- β-Ga2O3, (Si_Ga + C_O) complex: r2SCAN meta-GGA E(0/+1) - E_VBM 1.94 eV, E(-1/0) - E_VBM 2.85 eV
- ZnV2O6 (Pbcn), interstitial V: r2SCAN with HSE06 band edges (remark: further charges may be stable) E(+4/+5) - E_VBM 2.02 eV, E_CBM - E(+4/+5) 1.48 eV, E(+2/+4) - E_VBM 2.41 eV, E_CBM - E(+2/+4) 1.10 eV, E(+1/+2) - E_VBM 2.49 eV, E_CBM - E(+1/+2) 1.02 eV
- AgBO2 (Cc), Ge_B: HSE06 hybrid DFT (remark: further charges may be stable) E(-1/0) - E_VBM 0.90 eV, E_CBM - E(-1/0) 1.87 eV
- h-BN (P63/mmc), N on B's site next to N on B's site: PBE0 E(+1/+2) - E_VBM 1.27 eV, E(0/+1) - E_VBM 2.16 eV